Task: estimate the rSCAN result for B1 strontium selenide.
Answer: cell volume 246.3 Å³, number of formula units Z 4 and volume per atom 30.79 Å³

Task: estimate the HISS result for Y4OTe5 [C2/m] (remark: doubtful: it relaxed to a cell whose proportions differ from the given one's by over 8%).
Answer: cell volume (Z = 2) 776.7 Å³

Task: estimate the HSEsol+SOC result for HfPb2 [Cmcm].
Answer: cell volume 287.9 Å³ and number of atoms in the cell 12

Task: estimate the SevenNet-l3i5 (machine-learned potential) result for Fe2Co [I4/mmm].
Answer: cell volume (6 atoms) 69.98 Å³

Task: estimate the DFT (PBEsol) result for Sr2Ti2Sb2OF2 [I4/mmm].
Answer: cell volume 344.1 Å³, number of atoms in the cell 18 and volume per atom 19.12 Å³

Q: What does vdW-DF3-opt1 give for NaIrS2 [R-3m]?
A: The cell volume (hexagonal axes) is 211.7 Å³ and the number of atoms in the cell is 12.

Task: estimate the DFT (PBE) result for TaGaP [P-62m].
Answer: cell volume (9 atoms) 143.5 Å³

Q: What does r2SCAN meta-GGA give for ScRh4Ge2 [Pnma]?
A: The cell volume is 415.0 Å³ and the number of atoms in the cell is 28.

Task: estimate the PET-MAD-S 1.6 (machine-learned potential) result for CaPdLiZn [R3m].
Answer: cell volume (hexagonal axes) 244.8 Å³ and number of formula units Z 3

Task: estimate the r2SCAN meta-GGA result for rock-salt germanium monoselenide [Fm-3m].
Answer: cell volume 177.1 Å³ and number of atoms in the cell 8

Q: What does r2SCAN meta-GGA give for ZrAl3-type Pd3In [I4/mmm]?
A: The cell volume (16 atoms) is 256.0 Å³ and the volume per atom is 16.00 Å³.

Q: What does r2SCAN+rVV10 give for TlScAl4CSe6 [F-43m]?
A: The cell volume (52 atoms) is 1182 Å³ and the volume per atom is 22.74 Å³.

Task: estimate the DFT (PBEsol) result for Cu4Ga2N [I41/amd].
Answer: cell volume 349.2 Å³ and number of atoms in the cell 28

Task: estimate the r2SCAN meta-GGA result for Cs2PtTeO6 [P-3m1].
Answer: cell volume 194.8 Å³ and number of formula units Z 1

Q: What does MACE-MPA-0 (machine-learned potential) give for BaAg2SiS3Se [Cmm2]?
A: The cell volume is 777.1 Å³ and the number of atoms in the cell is 32.

Q: What does r2SCAN meta-GGA give for FeIr5 [P2/m]?
A: The cell volume (6 atoms) is 83.64 Å³.

Q: What does r2SCAN+SOC give for TiTaCo2Si2 [Amm2]?
A: The cell volume is 155.4 Å³ and the number of formula units Z is 2.

Task: estimate the DFT (PBEsol) result for cadmium selenite (CdSeO3) [Pnma].
Answer: cell volume (Z = 4) 270.2 Å³ and volume per atom 13.51 Å³

Task: estimate the r2SCAN meta-GGA result for Tl2AuCuO2 [C2/m].
Answer: cell volume 262.8 Å³, number of atoms in the cell 12 and volume per atom 21.90 Å³

Task: estimate the DFT (PBE) result for Li2MgPt [F-43m].
Answer: cell volume (16 atoms) 248.3 Å³ and volume per atom 15.52 Å³

Q: What does r2SCAN meta-GGA give for CuIn5 [I4/mcm]?
A: The cell volume (24 atoms) is 559.7 Å³.

Q: What does HSE06 hybrid DFT give for Fe3Co4Ge2 [P-3m1] (remark: doubtful)?
A: The cell volume is 108.4 Å³ and the number of formula units Z is 1.

Q: What does r2SCAN meta-GGA give for InAl2GaP3As [Pm]?
A: The cell volume is 177.9 Å³ and the number of atoms in the cell is 8.

Task: estimate the optB86b-vdW result for MgCd3Te4 [P-43m].
Answer: cell volume (8 atoms) 278.7 Å³ and volume per atom 34.83 Å³

Task: estimate the TPSS result for MgHf3N [Pm-3m].
Answer: cell volume 88.09 Å³ and number of formula units Z 1

Q: What does DFT (PBEsol) give for La4Se3O4 [Amm2]?
A: The cell volume (22 atoms) is 448.9 Å³.

Task: estimate the AM05 result for Cu2Sn3 [P-3m1].
Answer: cell volume (5 atoms) 102.9 Å³ and volume per atom 20.58 Å³

Task: estimate the DFT (PBEsol) result for AgCuAlInS4 [I-4].
Answer: cell volume 331.8 Å³, number of formula units Z 2 and volume per atom 20.74 Å³

Task: estimate the r2SCAN+rVV10 result for Ag3VS4 [P-43m].
Answer: cell volume (Z = 1) 207.6 Å³

Task: estimate the r2SCAN+rVV10 result for TlIrTeBr2 [C2/m].
Answer: cell volume (20 atoms) 549.8 Å³ and volume per atom 27.49 Å³

Task: estimate the DFT (PBEsol) result for Pd2CoNi [P-6m2].
Answer: cell volume 50.98 Å³, number of formula units Z 1 and volume per atom 12.74 Å³

Q: What does DFT (PBEsol) give for Co2AgAl3 [P3m1]?
A: The cell volume (Z = 1) is 84.32 Å³.